First-principles data

The (001) surface of Ti8GaC4 (I4/m) (ending in Ti8GaC4 over Ti8GaC4) was studied in r²SCAN, where its azimuthally averaged tensile surface stress equals 0.9 N/m.
the ZnHgS2(112) surface (P-4m2) (top layer S, then HgZn) was studied in r²SCAN, where its azimuthally averaged tensile surface stress equals 0.1 N/m.
Within r²SCAN, the La5Ge6(001) surface (Cmmm) (top layer half a plane of La2Ge4, then La3Ge2) is found to have an azimuthally averaged tensile surface stress of 0.9 N/m.
Within r²SCAN, the Ni4Sr3Li3N4(001) surface (Immm) (top layer Sr, then LiNi2N2) is found to have an azimuthally averaged tensile surface stress of 1.3 N/m.